DFT results

formula & symmetry & case & functional & remark & result \\
\hline
Ni2GeSi & P21/m & - & DFT-r2SCAN & - & formation energy -0.36 eV/atom \\
LaEuI4 & C2/c, monoclinic & temp. 600 K & r²SCAN+rVV10 & - & frequency at which the normalised accumulated lattice thermal conductivity for 100 nm crystallites reaches 50% 29 1/cm; frequency at which the normalised accumulated lattice thermal conductivity for 100 nm crystallites reaches 90% 83 1/cm \\
α-CrPO4 & - & - & r²SCAN+U & - & Cr phonon band center 321 1/cm; P phonon band center 638 1/cm; O phonon band center 543 1/cm \\
SrNi & P6_3/mmc, hexagonal & lattice parameters set to BaNi values & DFT-PBEsol & doubtful; without LO-TO splitting & top zone-centre optical mode 269 1/cm \\